First-principles data

When RuMo3CN (Imm2) (-1% [100] uniaxial strain) is calculated with GGA-PBEsol (remark: doubtful: the average over energy may be far from the value at the Fermi level itself, and can even change the other way), the DOS within ~0.2 eV of E_F is 0.647 states/eV per atom.

When Sr3As2O (Pbam) is calculated with r2SCAN with spin–orbit coupling, the valence-band spin splitting is 0.00 meV, the valence-band spin-splitting coefficient α is 0.00 eV Å, the conduction-band spin splitting is 0.00 meV and the conduction band spin splitting parameter α_c is 0.00 eV Å.

When V5SiC2 (Immm) is calculated with r²SCAN, the heat of formation is -0.53 eV per atom.

When T′-La2CuO4 (I4/mmm) is calculated with r2SCAN-L, the DOS within ~0.2 eV of E_F is 0.120 states/eV per atom.

When AlPt4La2Si3 (P-4m2) is calculated with r²SCAN, the Al 3p electron count per atom (filled states) is 2.1, the occupied Al 3p band center relative to the Fermi level is -3.70 eV, the Si 3p electron count per atom (filled states) is 2.8 and the occupied Si 3p band center relative to the Fermi level is -3.91 eV.

We ran DFT-LDA on a thin (110)-oriented layer of InCu2Zr (approximately 9 Å thick, with Au on the outermost Cu sites) and found that its theoretical E_gap is 0.00 eV.

When PbBiS2F (P4/nmm) is calculated with r2SCAN+rVV10, the volume per atom is 22.5 Å3/atom.

When HfPuBa2O6 (R-3) is calculated with r2SCAN+U, the net magnetic moment μ is 0.40 μB/atom.

We ran r2SCAN+rVV10 on TcCd2I8 (C2/m) and found that its principal component of the electric field gradient at the cadmium site is 7.25 ×10²¹ V/m², its η of the EFG at Cd is 0.64, its principal component of the electric field gradient at the technetium site is 1.31 ×10²¹ V/m², its η of the EFG at Tc is 0.60, its magnitude of e²qQ/h at the Tc site is 4.09 MHz and its frequency of the uppermost Tc NQR line is 0.662 MHz.

We ran HSE on InLaS2 (P63/mmc) and found that its theoretical min. direct gap is 2.40 eV and its theoretical band-gap energy (incl. SOC) is 1.94 eV.

We ran r²SCAN on RbHS (Cmcm) (P = 3 GPa, initial space group Cmcm) and found that its lowest q = 0 optical phonon frequency ν_opt (minus sign if imaginary) is 53.85 1/cm, its mean electronic dielectric constant ε_∞ is 3.058 and its mean long-wavelength refractive index is 1.749.

When orthorhombic CsCaI3 (Pnma) is calculated with r2SCAN+U, scaled to measurement, the photoluminescence (PL) emission energy of divalent manganese from r2SCAN with a Hubbard U correction is 1.96 eV.

We ran r2SCAN+rVV10 on NpScBa2S6 (P21/c) and found that its maximum spin moment within an atomic sphere is 2.30 Bohr magnetons and its energy of the most stable non-altermagnetic spin configuration with respect to the most stable altermagnetic one is -4.6 meV per magnetic atom.

We ran HSE on an interstitial hydrogen atom in ZnAgPO4 (P21/c) and found that its charge-state transition level (+/-) referenced to the VBM is 2.90 eV and its charge-state transition level (+/-) under the CBM is 0.70 eV.

When sulfur-site bromine in TaKS5 (P21/c) (reduced coordinates (0.45, 0.08, 0.05), position 4e) is calculated with r2SCAN with HSE06 band edges, the no. of unpaired e⁻ (charge +1) is 0.00, the no. of unpaired e⁻ (charge 0) is 1 and the no. of unpaired e⁻ (charge -1) is 0.00.

When In5Fe2Nb4 (P2/m) is calculated with r²SCAN, the ρλ product along the least favorable axis is 56.7 ×10⁻¹⁶ Ω m².

We ran HSE on GaFeIrSc (F-43m) and found that its heat of formation is -0.42 eV per atom.

When Sn2PtIrLa (P4/nmm) is calculated with r²SCAN, the minimum Ir–Sn interatomic distance is 2.57 angstrom, the minimum Pt–Sn interatomic distance is 2.68 angstrom and the minimum La–Sn interatomic distance is 3.50 angstrom.

When an interstitial hydrogen atom in MoMgBa2O6 (Fm-3m) (at the defect's most favorable μ limit) is calculated with r2SCAN with HSE06 band edges (remark: further charges may be stable), the defect formation energy at the valence band maximum (q = +1) is -1.57 eV and the defect formation energy at the valence band maximum (q = 0) is 1.18 eV.

We ran HSE on PuAgRbCl5 (C2/c) and found that its theoretical E_gap is 3.50 eV.

When La2MgZnS5 (Cmc21) is calculated with r²SCAN, the bulk elastic modulus is 76 GPa.

When the (010) surface plane of ordered Mg0.75Zn0.25O (Pmmm) (outermost layer Mg2O2, subsurface MgZnO2, from the bulk band edges) is calculated with r²SCAN, the surface ionization potential is 4.78 eV.

We ran r2SCAN+rVV10 shifted to the HSE06 gap on SnMgF4 (C2) and found that its refractive index at 589 nm nearly normal to the bc plane is 1.68, its 589 nm refractive index for polarization 6° off the c-axis is 1.74 and its real part of the refractive index for E ∥ b at 589 nm is 1.86.

When InLa3O6 (Cmc21) is calculated with r²SCAN, the electron polaron coupling constant α is 2.10, the electron polaron stabilization energy is 130 meV, the electron-polaron mass m_pol is 0.87 m0 and the effective longitudinal optical phonon frequency is 60 meV.